Computed values

cubic LiCaAuGe (#216) by DFT (PBEsol) → total spin moment 0.00 μB/formula unit
Rb3CeF6 (Fm-3m) by r2SCAN+U → total spin moment 1.0 μB/formula unit
monoclinic RbTaS₅ (#14) by r2SCANh → total spin moment 0.00 μB/formula unit
orthorhombic TlCl (#63) by r2SCAN+rVV10 → total spin moment 0.00 μB/formula unit
CeAlSi2 (P-3m1) by DFT (r2SCAN) (remark: the magnetic order is undecided) → total spin moment 1.0 μB/formula unit
SrMnAs (P4/nmm) by DFT-LDA (remark: not the ground state) → total spin moment 1.86 μB/formula unit
tetragonal NaCaCu₂Sb₂ (#99) by r2SCAN+rVV10 → total spin moment 0.00 μB/formula unit
Sr3NiAs2O9 (P-3m1) by hybrid DFT (HSE06) (remark: another spin order may be lower) → total spin moment 2.00 μB/formula unit